1. Pb₅GeO₈ (P1̄, no. 2): rev-vdW-DF2 cell volume V 229.1 Å³, number of formula units Z 1, volume per atom 16.36 Å³
2. GaInPt₄Y₂ (P3̄m1, no. 164): PET-OMAD-S (machine-learned potential) unit cell volume 152.5 Å³, number of formula units Z 1, volume per atom 19.07 Å³
3. Au₃ScLuLa (I4/mmm, no. 139): MACE-MPA-0 (machine-learned potential) unit cell volume (24 atoms) 544.9 Å³
4. Mg₂Ca₃Li₆O₈ (R3m, no. 160): DFT (r2SCAN) unit cell volume (hexagonal axes) 574.0 Å³, number of formula units Z 3
5. Ru₃Ge (Pm3̄m, no. 221): hybrid DFT (HSE06) conventional cell volume (4 atoms) 56.40 Å³
6. GaIn₅Sb₃As₃ (Cm, no. 8): MACE-MPA-0 (machine-learned potential) unit-cell volume 765.1 Å³, number of atoms in the cell 24
7. Hf6SnSi (Pm-3): DFT (r2SCAN) conventional cell volume 164.1 Å³, number of formula units Z 1
8. TaNb2N3 (Amm2): PET-OMat-S (machine-learned potential) cell volume V 132.7 Å³, number of atoms in the cell 12
9. MnCoCa₃O₆ (R3̄c, no. 167): DFT (r2SCAN) volume of the unit cell (hexagonal axes) 757.8 Å³, number of atoms in the cell 66, volume per atom 11.48 Å³
10. Ga₄AlP₂Bi₃ (R3m, no. 160): DFT (PBEsol) cell volume V (hexagonal axes, Z = 3) 802.6 Å³
11. K5Cu3O4 (P-1): r2SCAN+U unit cell volume (24 atoms) 509.5 Å³
12. K3RbCl4F4 (Amm2): MS0 unit-cell volume 552.6 Å³, number of formula units Z 2
13. Nb₄TaHfN₆ (Pm, no. 6): PET-OMAD-S (machine-learned potential) unit cell volume (Z = 1) 127.1 Å³, volume per atom 10.59 Å³
14. Gd4Ir3Ge8 (Pmm2): PBE+U volume of the unit cell (Z = 1) 307.8 Å³
15. Y₂O₂Se (P3̄m1, no. 164): r2SCANh volume of the conventional unit cell (5 atoms) 86.20 Å³
16. BeTlSiF₇ (P3m1, no. 156): r2SCAN0 unit-cell volume (Z = 1) 147.8 Å³
17. Sn₄CuAu₃ (P3̄m1, no. 164): DFT (PBEsol) unit-cell volume (Z = 1) 171.5 Å³
18. ZnAg₆Au₅ (Immm, no. 71): DFT (r2SCAN) cell volume V 410.8 Å³, number of formula units Z 2
19. Zr₃Si₃N₈ (R3, no. 146): PET-OMat-S (machine-learned potential) cell volume V (hexagonal axes) 505.9 Å³, number of formula units Z 3
20. sabinaite (Na₄Zr₂TiO₁₆C₄): DFT (r2SCAN) volume of the unit cell (108 atoms) 1201 Å³
21. ordered Hg₀.₂₅Cd₀.₇₅S₀.₇₅Se₀.₂₅ (P3m1, no. 156): PET-OMat-S (machine-learned potential) unit-cell volume (8 atoms) 218.1 Å³
22. C₄₂H₂₄N₁₆Te₂ (P1̄, no. 2): HSE06+D3(BJ) (remark: doubtful: the cell isn't fully relaxed) volume of the conventional unit cell 1009 Å³, number of formula units Z 1
23. Al₄InZn₃La₂ (Amm2, no. 38): DFT (LDA) cell volume 394.6 Å³, number of atoms in the cell 20
24. CuV₇ (I4/mmm, no. 139): r2SCAN+rVV10 conventional cell volume (Z = 2) 207.0 Å³